Computed values

At the r²SCAN with HSE06 band edges level, interstitial F in cubic ScF3 (optimal growth conditions for forming the defect) shows a formation energy E_f of the defect with charge +1 for a Fermi level at the top of the valence band of 0.77 eV, a formation energy E_f of the defect with charge 0 for a Fermi level at the top of the valence band of 1.86 eV and a formation energy E_f of the defect with charge -1 for a Fermi level at the top of the valence band of 4.29 eV.
According to r²SCAN, Ti2GeO6 in Ibam has a band-gap shift per unit pressure of 174 meV/GPa, a calculated change in band gap per unit volumetric strain of -1.01 eV, a calculated slope of the minimum direct gap vs. ln(V/V0) of -1.30 eV and a bulk modulus B of 5.8 GPa.
At the r²SCAN level, the (110) face of Mg5PdCu4 in P4/mmm, tetragonal (film thickness 4.4 Å) shows a mean nearest-neighbor separation of 2.598 angstrom, a film thickness (nucleus to nucleus) of 3.223 angstrom and a shortest interatomic contact of 2.566 angstrom.
According to r²SCAN+U, Ca3Fe2(SeO3)6 in R-3c, rhombohedral has a Pugh ratio (K/G) of 1.87, a speed of sound (longitudinal) of 4.96 km/s, a sound velocity vT (shear mode) of 2.77 km/s, an average elastic wave velocity vm of 3.08 km/s, a Debye temperature (ΘD) of 379 K and a minimum phonon thermal conductivity of 0.99 W/(m·K).
According to r²SCAN+U, CoMn4O8 in R-3m, rhombohedral has a cell volume per atom of 11.6 Å^3/atom.
According to r²SCAN, the (111) face of FeNiB2 in Pmmn, orthorhombic (slab: large) has a r2SCAN-calculated fluorine adsorption energy ΔE_F of -0.97 eV.
According to r²SCAN, Ta14NbRu in Cmmm, orthorhombic has a shear modulus of elasticity of 65.7 GPa, an E-modulus of 178 GPa, a Poisson's ratio of 0.36, a ρ_calc of 16 g cm⁻³, a bulk modulus B of 208 GPa and a universal anisotropy of 0.01.
According to r²SCAN, Ru2ZnAl3 in P4/mmm, tetragonal has a resistivity × MFP, worst axis of 22.4 ×10⁻¹⁶ Ω m².